Simulation summary

orthorhombic Fe2 Te2 Y7 in Imm2 | r2SCAN | avg. Bader vol. (Y) 20.9 Å3 | avg. Bader vol. (Fe) 36.6 Å3 | avg. Bader vol. (Te) 40.4 Å3
tetragonal Al1 Ir1 O4 in I41md | r2SCAN | bulk modulus K 251 GPa
rhombohedral Ba1 H2 O10 V2 Zn3 in R-3m, Li substitutional on Zn (Li_Zn), Δμ at the growth limit of lowest defect ΔH_f | r2SCAN with HSE06 band edges (remark: further charges may be stable; By its imaginary polar vibration the perfect crystal would distort at 0 K, and these numbers are for the undistorted form) | defect formation energy ΔH_D,q (q = -1, E_F = E_V) 2.40 eV
(1 1 0) monoclinic Au3 Sb2 Sn2 surface in C2/m, 12.1 Å thick layer | PBEsol | N(E) within ~0.2 eV of E_F 0.456 states/eV per atom
tetragonal Nb2 Pt1 in I4/mcm, (001) in-plane biaxial strain of +1.6% | LDA | N(E) within ~0.2 eV of E_F 0.982 states/eV per atom
Mn5FeCo4 in P4/mmm | PBEsol | net magnetic moment μ 1.89 μB per atom
monoclinic Ag4 Al1 S8 Y3 in C2/m | r2SCAN+rVV10 | splitting of the top two valence bands 0.04 eV
InSnSb in P63mc, -1.2% uniaxial strain along [0001] | PBEsol (remark: doubtful) | N(E) within ~0.2 eV of E_F 0.412 states/eV per atom
4H-Ge, +1% strain applied along the [0001] axis | r2SCAN | calculated E_g 0.18 eV
tetragonal Hf2 Ru1 Zn1 in P4/mmm | r2SCAN | real part of the dielectric constant at a wavelength of 633 nm 4.6 | imaginary dielectric function ε_2(633 nm) 24
tetragonal Au3 Pt1 Zr2 in P4mm | r2SCAN | avg. Bader vol. (Zr) 12.8 Å3 | avg. Bader vol. (Pt) 21.3 Å3 | avg. Bader vol. (Au) 21.1 Å3
amorphous Ge40Se38Te22 | r2SCAN+rVV10 (remark: a learned potential made the glass) | phonon heat capacity C_v(100 K) in the harmonic approximation 0.207 J/g·K | phonon heat capacity C_v(150 K) in the harmonic approximation 0.243 J/g·K | phonon heat capacity C_v(200 K) in the harmonic approximation 0.259 J/g·K | phonon heat capacity C_v(250 K) in the harmonic approximation 0.268 J/g·K | phonon heat capacity C_v(300 K) in the harmonic approximation 0.274 J/g·K | phonon heat capacity C_v(400 K) in the harmonic approximation 0.279 J/g·K
rhombohedral Bi1 In6 in R-3 | r2SCAN | 5s-projected local density of states at the Fermi level per eV per indium atom 0.12 | 5p-projected local density of states at the Fermi level per eV per indium atom 0.30 | 6s-projected local density of states at the Fermi level per eV per bismuth atom 0.057 | 6p-projected local density of states at the Fermi level per eV per bismuth atom 0.64
monoclinic Ba2 Li2 Se5 U1 in C2/m | r2SCAN+rVV10 | E(VB) − E(VB−1) in the spin channel of the valence-band maximum 0.36 eV
amorphous Si0.65Y0.27Al0.08O1.825 | r2SCAN+rVV10 (remark: a learned potential made the glass) | phonon heat capacity C_v(500 K) in the harmonic approximation 0.782 J/g·K | phonon heat capacity C_v(600 K) in the harmonic approximation 0.826 J/g·K
tetragonal As1 Hf1 Sb1 in P4/nmm | PET-MAD-S 1.6 (machine-learned potential) | min. optical phonon freq. at Γ (imag. as negative) 52.48 cm-1
2H-WSe2, La substitutional on W (La_W), Δμ at the growth limit of lowest defect ΔH_f | r2SCAN+rVV10 with HSE06 band edges (remark: further charges may be stable) | defect formation energy ΔH_D,q (q = 0, E_F = E_V) 5.21 eV | defect formation energy ΔH_D,q (q = -1, E_F = E_V) 5.64 eV | defect formation energy ΔH_D,q (q = -2, E_F = E_V) 6.47 eV
TaAlGe in Fdd2 | r2SCAN | per-atom electron population of the occupied Ta(5d) states 4.3 | centroid of the occupied Ta 5d PDOS (E_F = 0) -2.10 eV | per-atom electron population of the occupied Al(3p) states 2.1 | centroid of the occupied Al 3p PDOS (E_F = 0) -3.84 eV | per-atom electron population of the occupied Ge(4s) states 1.3 | centroid of the occupied Ge 4s PDOS (E_F = 0) -8.64 eV
tetragonal Bi2 Ca1 Cs2 Eu1 in P-4m2 | r2SCAN+rVV10 | net magnetic moment μ 0.00 μB per atom
RuSn6Bi2 in P-62m | r2SCAN+rVV10 | density of states at the Fermi level with spin-orbit coupling 0.50 per eV per atom
trigonal As1 Te2 in P-3m1 | r2SCAN+D4 | density ρ 6.29 g/cm3 | formation energy ΔE_cp relative to the most competing phases 106 meV atom⁻¹ | N(E_F) 0.61 per eV per atom
Cr(SO4)F in P-1, at 600 K | r2SCAN+U | frequency below which phonons contribute 50% of κ_L in 100 nm grains 100 cm-1 | frequency below which phonons contribute 90% of κ_L in 100 nm grains 407 cm-1
elpasolite Rb2KHoF6 in Fm-3m | r2SCAN | conduction-band density-of-states effective mass 0.53 m0 | effective density of states in the conduction band at 300 K 9.8e+18 per cm³ | gap to the next-higher conduction band 2.49 eV
cubic RbMnF3 | r2SCAN+U | average frequency weighted by the Rb partial VDOS 87 cm-1 | average frequency weighted by the Mn partial VDOS 210 cm-1 | average frequency weighted by the F partial VDOS 229 cm-1